Calculated properties

[r2SCAN] ReO₃ in contact with 6H-SiC (0001): interface energy E_int = -2.92 J/m^2
[GFN1-xTB (tight binding)] Ge₇C (Amm2): wavenumber of the lowest-lying optical phonon at the Brillouin zone centre (negative if imaginary) = -95.85 cm⁻¹
[HSE06, on the structure from r2SCAN+rVV10, of the electrons alone, at long wavelengths] SnS (P2₁3): optical birefringence from the HSE06 hybrid functional = 0.000, refractive index n (HSE06) = 3.016; vs expt.: SnS (orthorhombic): refractive index = 3.6 (single crystal, infrared, extrapolated to zero wavelength, excluding lattice and free-carrier parts, infrared reflection)
[r2SCAN] ScY₅ (P6̄2m): C11 = 84.4 GPa, C12 = 31.1 GPa, C13 = 17.1 GPa, C33 = 92.6 GPa, C44 = 27.8 GPa
[r2SCAN+rVV10] AlNiAsSe (P3̄m1): atomization energy per atom = 4.03 eV/atom, DOS at the Fermi level = 0.405 per eV per atom
[r2SCAN] MnHf₆Ge₂ (P6̄2m): net magnetization = 0.3 μB per atom
[HSE06+D3] ZnPo (F-43m): theoretical minimum direct band gap = 0.62 eV, theoretical band gap in the presence of spin-orbit coupling = 0.00 eV, calculated density = 7.50 g/cm3, E_hull (compound itself excluded from the hull) = -255 meV per atom; vs expt.: density = 7.2 g/cm³ (sphalerite)
[r2SCAN] Pt₂CoCr (I4/mmm): plasma frequency ωp = 4.07 eV, Fermi velocity vF (rms) = 3.16 ×10⁵ m/s, product of resistivity and mean free path = 10.7 ×10⁻¹⁶ Ω m², min. plasma freq. = 2.82 eV, ħω_p (max) = 4.57 eV, best-axis ρλ = 9.17 ×10⁻¹⁶ Ω m²
[r2SCAN] CuPtCa₃ (P2₁/m): N(E) within ~0.2 eV of EF = 0.412 states/eV per atom
[PBEsol] Au₅Si₃ (Imm2): formation energy per atom = 0.1 eV/atom
[HSE06] Ti₂RbBr₆ (C2/m): theoretical band gap = 0.8 eV
[MS1] Ba₂RbSbO (P4/mmm): atomic volume = 33 Å^3/atom
[r2SCAN+rVV10 with HSE06 band edges] TiAlN₂ (001) [P4/mmm] [rock salt (100)] on top of SnO (001) [P4/nmm] (remark: this method failed a lab check: a barrier's change between two metals on one substrate): φBn = 0.19 eV, φBp = 0.06 eV
[r2SCAN] AlAg₆Mg₈ (R3̄): real part of the dielectric function at 633 nm = -12, imaginary part of the relative permittivity at 633 nm = 12
[r2SCAN] BaPdGe2 (Cmcm): theoretical band gap = 0.0 eV
[PBEsol] YRhAu2 (I4/mmm): atomic volume = 18 Å^3/atom
[HSE06] CdBa₂B₂O₆, (100)-oriented film, t ≈ 8 Å, outermost Ba atoms replaced with Pb: valence band maximum below the vacuum level = 6.3 eV
[r2SCAN+rVV10] TiZnBi₂O₆ (Cm): bulk/shear modulus ratio = 2.16, longitudinal speed of sound = 4.13 km/s, transverse elastic wave velocity vt = 2.21 km/s, vm = 2.47 km/s, TD = 308 K, κ_min = 0.84 W/(m K)
[r2SCAN] Ta₄YC₄ (I4/m): average interband ε₂ between 800 and 2500 nm = 32
[r2SCAN] Zn₅Au (Cm): optical absorption per unit volume of a small spherical particle in water between 400 and 700 nm = 7.2 μm²/μm³, optical absorption per unit volume of a small spherical particle in water between 700 and 1350 nm = 3.3 μm²/μm³
[r2SCAN+rVV10 shifted to the HSE06 gap] LiTlI₄O₁₂ (P1̄): long-wavelength index of refraction = 2.06, ε_inf = 4.23, refractive index at 589 nm = 2.12, long-wavelength Δn = 0.186, birefringence at a wavelength of 589 nm = 0.207, Abbe number Vd = 21
[r2SCAN] CrAu₂FeS₄ (P3̄m1): shear modulus G = 36.5 GPa, elastic modulus (E) = 96.8 GPa, Poisson's ratio = 0.33, calculated density = 7.25 g/cm3, bulk modulus −V(∂P/∂V) = 80.8 GPa, universal anisotropy index A^U = 2.4
[r2SCAN] Al₄GaZn₂ (R3̄m): Zn 3d PDOS at EF (states/eV/Zn atom) = 0.013, Ga 4s PDOS at EF (states/eV/Ga atom) = 0.12, Ga 4p PDOS at EF (states/eV/Ga atom) = 0.24, Al 3p PDOS at EF (states/eV/Al atom) = 0.24
[r2SCAN with HSE06 band edges] β-ZrBaF₆, K dopant on a Ba site (K_Ba) (remark: further charges may be stable): FWHM at 300 K of the luminescence from electron capture by a centre of charge 0 = 1.07 eV